DFT results

## Al<sub>4</sub>SiC<sub>4</sub> (space group P6<sub>3</sub>mc)
DFT-PBEsol results
lowest zone-center optical phonon frequency (negative if imaginary): 80.60 1/cm
direction-averaged optical dielectric constant: 7.942
isotropically averaged refractive index n(λ → ∞): 2.818
signed birefringence (n<sub>ε</sub> − n<sub>ω</sub>): 0.217

## KIF (space group I4/mmm)
DFT-HSE06 results
lowest zone-center optical phonon frequency (negative if imaginary): 49.22 1/cm